Simulation summary

| Compound | Space group | Method | Elastic constant (C11) [GPa] | Elastic constant (C12) [GPa] | Elastic constant (C13) [GPa] | Elastic constant (C22) [GPa] | Elastic constant (C23) [GPa] | Elastic constant (C33) [GPa] |
|---|---|---|---|---|---|---|---|---|
| La3SnO | Imm2 | r2SCAN+rVV10 | 93.6 | 49.6 | 54.3 | 96.6 | 25.9 | 71.9 |